[r2SCAN+U+rVV10] CsPb2MnCl8 (space group P-1): Neel temperature = 4.2 K, mean-field transition temperature T_MF = 17 K, paramagnetic Curie–Weiss temperature = -17 K, width of the magnon spectrum = 2.2 meV, maximum magnon velocity = 2.1 km/s
[r²SCAN] FrLiMnSe2 (space group I-4m2): Neel temperature = 151 K, mean-field transition temperature T_MF = 360 K, paramagnetic Curie–Weiss temperature = -346 K, width of the magnon spectrum = 40 meV, maximum magnon velocity = 18 km/s
[r²SCAN] SnTaRu₂ (space group I4/mmm, No. 139): Neel temperature = 282 K, mean-field transition temperature T_MF = 415 K, paramagnetic Curie–Weiss temperature = 356 K, width of the magnon spectrum = 711 meV
[r²SCAN] Zr3Co2RuGa3 (space group P-62m): Neel temperature = 368 K, mean-field transition temperature T_MF = 481 K
[r²SCAN] La2FeN3 (space group C2/c): Neel temperature = 320 K, mean-field transition temperature T_MF = 1620 K, paramagnetic Curie–Weiss temperature = -1640 K
[r2SCAN+U+rVV10] V₂IBr₃ (space group C2/m, No. 12): Neel temperature = 25 K, mean-field transition temperature T_MF = 67 K, paramagnetic Curie–Weiss temperature = -95 K
[r²SCAN] α-Gd₂NCl₃: Neel temperature = 2.8 K, mean-field transition temperature T_MF = 7.9 K, paramagnetic Curie–Weiss temperature = -5.7 K, width of the magnon spectrum = 0.69 meV, maximum magnon velocity = 0.27 km/s
[r2SCAN+U] CrCa₂SrF₈ (space group Pmmm, No. 47): Neel temperature = 1.9 K, mean-field transition temperature T_MF = 6.0 K, paramagnetic Curie–Weiss temperature = -5.8 K, width of the magnon spectrum = 0.77 meV, maximum magnon velocity = 0.44 km/s
[r2SCAN+U] V₂ZrF₈ (space group C2/m, No. 12): Neel temperature = 12 K, mean-field transition temperature T_MF = 116 K, paramagnetic Curie–Weiss temperature = -144 K, width of the magnon spectrum = 17 meV, maximum magnon velocity = 5.2 km/s, minimum magnon velocity v_min = 1.1 km/s
[r²SCAN] α-CuAgPO₄: Neel temperature = 15 K, mean-field transition temperature T_MF = 60 K, paramagnetic Curie–Weiss temperature = -47 K, width of the magnon spectrum = 27 meV, maximum magnon velocity = 11 km/s, minimum magnon velocity v_min = 2.1 km/s
[r²SCAN] RuFeZr₂ (space group P4/mmm, No. 123): Neel temperature = 597 K, mean-field transition temperature T_MF = 700 K
[r2SCAN+rVV10] C₇H₁₇Br₂MnNO₄ (space group P2₁, No. 4): Neel temperature = 0.79 K, mean-field transition temperature T_MF = 4.3 K, paramagnetic Curie–Weiss temperature = -4.9 K, width of the magnon spectrum = 0.42 meV, maximum magnon velocity = 0.26 km/s